First-principles data

## CsLi2Sb (space group Pmmn, no. 59)
r2SCAN+rVV10 results
nearest neighbours (Li–Li): 2.79 Å
nearest neighbours (Li–Sb): 2.80 Å
nearest neighbours (Cs–Li): 3.63 Å

## Ta2MnRh9 (space group P4/mmm, no. 123)
r2SCAN results
nearest neighbours (Ta–Rh): 2.69 Å
nearest neighbours (Mn–Rh): 2.71 Å
nearest neighbours (Rh–Rh): 2.71 Å

## MgFeRh2 (space group P4/mmm, no. 123)
r2SCAN results
nearest neighbours (Fe–Rh): 2.62 Å
nearest neighbours (Mg–Rh): 2.62 Å

## LaRhC2 (space group P41, no. 76)
r2SCAN results
nearest neighbours (C–C): 1.35 Å
nearest neighbours (Rh–C): 2.07 Å
nearest neighbours (La–C): 2.83 Å